With DFT (r2SCAN), we obtain for phosphorus in an interstitial position (P_i) in Mn3CoSi4 [R3] (remark: with the framework broken) a binding energy of one added P atom of -2.64 eV.

Calculations on phosphorus in an interstitial position (P_i) in SrSiO3 [P-1] with DFT (r2SCAN) yield a binding energy of one added P atom of -3.56 eV, a volume that one added P atom takes up of 21.6 Å³ and a change of the cell's net moment with one P atom added of 1 μB.